## Hg3Zn2S5 [I-4m2]
PET-OMat-S (machine-learned potential) results
unit cell volume: 480.9 Å³
number of formula units Z: 2

## ordered Mg₀.₅Hg₁.₅F₃ [R32, no. 155]
r²SCAN+rVV10 results
unit cell volume (hexagonal axes): 485.4 Å³
number of atoms in the cell: 30
volume per atom: 16.18 Å³

## CsBi₂Br₇ [P1̄, no. 2]
r²SCAN+rVV10 results
unit cell volume (20 atoms): 715.8 Å³

## Y₃Hf₂ZrP₆ [C2/m, no. 12]
BEEF-vdW results
unit cell volume (24 atoms): 483.1 Å³
volume per atom: 20.13 Å³

## RbBa₄Sb₃O [I4/mcm, no. 140]
MACE-MPA-0+D3(BJ) (machine-learned potential) results
unit cell volume (Z = 4): 1271 Å³
volume per atom: 35.30 Å³

## TiCl4 [P2/c]
LDA results
unit cell volume: 221.2 Å³
number of atoms in the cell: 10

## ordered Hf₀.₅Zr₀.₅GeO₄ [I4̄, no. 82]
GGA-PBEsol results
unit cell volume: 247.2 Å³
number of atoms in the cell: 24
volume per atom: 10.30 Å³

## ordered Ga₀.₅Al₀.₅As [P4̄m2, no. 115]
GFN1-xTB (tight binding) results
unit cell volume (8 atoms): 182.4 Å³